First-principles data

| Compound | Symmetry | Theory | Result |
|---|---|---|---|
| Al₃P₂Sb | P4̄m2 | vdW-DF-cx | unit cell volume 283.8 Å³; number of atoms in the cell 12 |
| alpha-CuInSe₂ | - | LDA | unit cell volume 371.8 Å³; number of atoms in the cell 16; volume per atom 23.24 Å³ |
| Ta₄Sb₇Se₁₇ | P3 | r2SCAN+D4 | unit-cell volume 727.4 Å³; number of formula units Z 1 |
| Ba₈Y₄CuW₃O₂₄ | I4/mmm | r2SCAN+U | unit cell volume (Z = 2) 1198 Å³ |
| OsO₃F₂ | Ima2 | r2SCAN+rVV10 | unit cell volume (Z = 4) 360.7 Å³; volume per atom 15.03 Å³ |
| K₂FBr | R3̄m | r2SCAN | unit-cell volume (hexagonal axes, Z = 3) 315.9 Å³ |
| LaRu₂SiC | Cmcm | r2SCAN | unit cell volume (Z = 4) 321.2 Å³; volume per atom 16.06 Å³ |
| TaMo | Pm-3m | EAM (force field) | conventional cell volume (2 atoms) 33.45 Å³ |
| ZrTiPt₂Si₂ | P4̄m2 | LDA | cell volume V 103.6 Å³; number of atoms in the cell 6; volume per atom 17.27 Å³ |
| CsTaS₃ | P6₃mc | r2SCAN+rVV10 | unit cell volume 274.9 Å³; number of formula units Z 2 |
| La₁₂Pb₃Al | P4/mmm | PBEsol | unit cell volume (Z = 1) 488.9 Å³ |
| Hf₃Zn₂Sn | P4/mmm | HSE06 | unit cell volume (Z = 1) 116.3 Å³; volume per atom 19.38 Å³ |